Simulation summary

formula	symmetry	method	remark	mean electron mass [electron masses]
Ra₂ScUO₆	#225	r2SCAN+U	-	3.50
ordered PbZnSe₀.₅S₀.₅Te	#6	BLYP	-	0.18
C₃H₄N₄O₂	#14	r2SCAN+rVV10	-	7.90
SrCoO₆At	#149	SCAN	-	1.00
PbAl12O19	P63/mmc	DFT-r2SCAN	-	0.62
Bi2SbGaS6	R3m	rVV10	doubtful	0.28
Li₄CaAs₂	#166	DFT-r2SCAN	-	0.44
RbTaSe2	P-6m2	DFT-PBEsol	-	0.53
C₁₆H₂₄CaN₆O₁₀S₄	#2	r2SCAN+rVV10	-	17.00
SrSnO₃	#63	DFT-r2SCAN	-	0.35
Ba₂CaSe₃	#164	DFT (LDA)	-	0.37
ordered MgBe₂Se₁.₅Te₁.₅	#156	DFT-r2SCAN	-	0.38